First-principles data

compound; symmetry; method; result
SrAg2GeS4; I222, No. 23; r2SCAN+rVV10; "conventional cell volume 354.1 Å³; number of atoms in the cell 16"
Ba2Cu2ZrS5; C2/m, No. 12; r2SCAN; "volume of the unit cell (20 atoms) 446.4 Å³; volume per atom 22.32 Å³"
Ga2Al3As5; I-4m2, No. 119; HSE06; "cell volume 458.9 Å³; number of atoms in the cell 20; volume per atom 22.94 Å³"
face-centered cubic elemental tantalum; -; PBEsol; "unit-cell volume 73.03 Å³; number of atoms in the cell 4"
MnCrTi2O6; R3, No. 146; PBEsol; volume of the conventional unit cell (hexagonal axes, Z = 3) 304.4 Å³
Ti3IrO; Cmcm; r2SCAN; cell volume (Z = 4) 268.4 Å³
Pr4Sc5Rh7O24; P2_1, No. 4; r2SCAN; "unit-cell volume 916.0 Å³; number of formula units Z 2"
Cd2PtS4; Cmmm; r2SCAN+rVV10; unit cell volume (14 atoms) 302.3 Å³
GeSbF5; P1, No. 1; rev-vdW-DF2; "unit cell volume (Z = 2) 223.8 Å³; volume per atom 15.98 Å³"
PdPt6; C2/m, No. 12; PET-OMat-S (machine-learned potential); unit-cell volume (14 atoms) 217.9 Å³
Ca2MgZnN2I2; Cmm2, No. 35; PET-OMat-S (machine-learned potential); "cell volume V 406.8 Å³; number of atoms in the cell 16"
PbMgSSe; P2/m; PET-OMAD-S (machine-learned potential); conventional cell volume (Z = 2) 188.8 Å³